{"formula": "Co5Al4Si", "sg": "P4/mmm", "xc": "PBEsol+DMFT", "electronic heat capacity coefficient γ [mJ/(mol K²)]": 23.91}
{"formula": "Hf2TiNi2Pd2As4", "sg": "Pm", "xc": "r²SCAN", "energy above hull [meV/atom]": 20, "cohesive energy [eV/atom]": 5.01, "states at Fermi level [per eV per atom]": 0.14, "unenhanced Sommerfeld coefficient [mJ/(mol K²)]": 3.7, "density [g/cm³]": 9.51, "formation energy with spin-orbit coupling [eV/atom]": -0.789}
{"formula": "In4ZrSc3", "sg": "Pmma, No. 51", "xc": "r²SCAN", "energy above hull [meV/atom]": 37, "cohesive energy [eV/atom]": 3.91, "states at Fermi level [per eV per atom]": 0.52, "unenhanced Sommerfeld coefficient [mJ/(mol K²)]": 9.84, "density [g/cm³]": 6.39}
{"formula": "Mo6Ta", "sg": "I4/mmm, No. 139", "xc": "r²SCAN", "energy above hull [meV/atom]": 0.0, "cohesive energy [eV/atom]": 6.05, "states at Fermi level [per eV per atom]": 0.39, "unenhanced Sommerfeld coefficient [mJ/(mol K²)]": 6.37, "density [g/cm³]": 11.27, "formation energy with spin-orbit coupling [eV/atom]": -0.085}
{"formula": "a-Zn0.42Zr0.3In0.28O1.44", "xc": "r2SCAN+rVV10", "remark": "a learned potential made the glass", "vibrational entropy at 300 K [k_B per atom]": 2.62, "zero-point energy [meV/atom]": 61.3}
{"formula": "TiLaP2", "sg": "R-3m, No. 166", "xc": "PBEsol+DMFT", "electronic heat capacity coefficient γ [mJ/(mol K²)]": 5.688}
{"formula": "In2BaAs2", "sg": "P2/m, No. 10", "xc": "r2SCAN+rVV10", "vibrational entropy (50 K) [J/(mol K)]": 33.5, "vibrational entropy (100 K) [J/(mol K)]": 86.5, "vibrational entropy (200 K) [J/(mol K)]": 160.5, "vibrational entropy (298 K) [J/(mol K)]": 208.0, "vibrational entropy (600 K) [J/(mol K)]": 293.5, "vibrational entropy (1000 K) [J/(mol K)]": 357.0}
{"formula": "Pd5VAs", "sg": "P4/mmm, No. 123", "xc": "r²SCAN", "energy above hull [meV/atom]": 0.0, "cohesive energy [eV/atom]": 4.37, "states at Fermi level [per eV per atom]": 0.43, "unenhanced Sommerfeld coefficient [mJ/(mol K²)]": 7.00, "density [g/cm³]": 10.07}